DFT results

L12 titanium trialuminide / DFT (r2SCAN) / W_adh with a sapphire (0001) substrate from r²SCAN 0.70 J/m2 / specific interfacial energy with the (0001) face of α-alumina calculated using r2SCAN 2.27 J/m2 / Wad/W_coh on α-Al2O3(0001) (r2SCAN) 0.32